DFT results

Formula & Symmetry & System & Functional & Remark & Result \\
\hline
sodium gallium chloride (NaGaCl4) & P2_12_12_1, #19 & - & r2SCAN+rVV10 & - & phonon cut-off frequency ν_max 399 cm^-1; frequency of the highest longitudinal optical (LO) mode at the Γ point 399 cm^-1; phonon band centre 167 cm^-1; Debye temperature from the mean phonon frequency 320 K; largest phonon band gap 127 cm^-1; ZPE 31.0 meV atom⁻¹ \\
Mn2Ir5Rh5 intermetallic & Pmmm, #47 & +1.5% shear deformation between [010] and [100] & MACE-MPA-0 (machine-learned potential) & - & strain-induced change in total energy 1.885 meV atom⁻¹; shear stress σs 2.857 GPa \\
strontium calcium nickel sulfide (Sr3Ca5Ni2S12) & R32, #155 & biaxial ε∥ = -1.6%, (11-20) plane & HSE06 & - & calculated band gap Eg 0.98 eV \\
niobium rhenium nitride (Nb2ReN3) & P-62m, #189 & - & r²SCAN & the magnetic order is undecided & maximum local magnetic moment 0.18 Bohr magnetons; spontaneous magnetization 0.00 T; magnitude of the spin polarisation of the Fermi-level density of states 0.00 %; E(lowest non-FM order) − E(FM) -1.8 meV per magnetic atom \\